r²SCAN+rVV10 run on lead metastannate (PbSnO3) (R-3) finished: absorption edge at α = 10 μm⁻¹ = 3.549 eV, reflectance at 589 nm = 14.93 %, refractive index n (λ = 589 nm) = 2.260, imaginary part of the refractive index at 589 nm = 0.000, refractive index n (λ = 193 nm) = 1.732, imaginary part of the refractive index at 193 nm = 1.211
r²SCAN+rVV10 with HSE06 band edges run on La3Au3Bi4 (I-43d), Mg on La's site finished: transition level ε(0/-) measured from the VBM = 0.01 eV, transition level ε(0/-) measured down from the CBM = 0.76 eV
PBEsol-1/2 run on Cs2Cd3Te4 (Ibam), on the r2SCAN+rVV10 structure finished: calculated band gap = 2.81 eV [measured: band gap 2.45 eV (direct)]
r²SCAN+rVV10 run on NbGdSiN4 (C2/c) finished: mass density = 5.83 g/cm3, energy relative to competing phases = 99 meV/atom, cohesive energy (E_coh) = 6.41 eV/atom
r²SCAN+rVV10 run on TlFrAs (P-1) finished: formation energy per atom = -0.37 eV/atom
r2SCAN run on Hf3CPN (P-3m1) finished: cell volume per atom = 13.9 Å^3/atom
LDA run on ordered In0.75Ga0.25Se (P-6m2), Sb on the Se site (site 1 of 4), on 1 of 24 sublattice sites (remark: doubtful) finished: total spin moment per cell = 0.005 μ_B, largest on-site spin moment = 0.000 μ_B
PET-OMAD-S (machine-learned potential) run on Zn2CdMgTeS3 (Cm) finished: Hill-averaged shear modulus GH = 21.71 GPa, E_VRH = 57.94 GPa, maximum zone-centre vibrational frequency of the computational cell = 328.1 1/cm, E_mix (ref. MgCdZn2S4 and MgCdZn2Te4, both P-42m) = 39.55 meV/atom, polycrystalline Poisson's ratio ν (Hill average) = 0.335, longitudinal sound speed in the polycrystalline material = 4.482 km s⁻¹
r2SCAN run on AuIn7 (Fm-3m) finished: ε2 at 3 eV excluding the intraband (Drude) term = 4.6, ε2 at 5 eV excluding the intraband (Drude) term = 1.6
HSE06 with spin–orbit coupling run on AsTeS2 (P1) finished: Seebeck coefficient at zero doping and 900 K with 1/τ(E) ∝ DOS(E) = -634 μV K⁻¹
r2SCAN run on PdGe4 (Ccce) finished: Pd 4d electron count per atom (filled states) = 9.1, band center ε_4d − EF of occupied Pd states = -4.20 eV, Ge 4s electron count per atom (filled states) = 1.5, band center ε_4s − EF of occupied Ge states = -8.04 eV, Ge 4p electron count per atom (filled states) = 2.5, band center ε_4p − EF of occupied Ge states = -3.72 eV
BEEF-vdW run on W4Ti3 (R-3m) finished: formation energy per atom = -0.01 eV/atom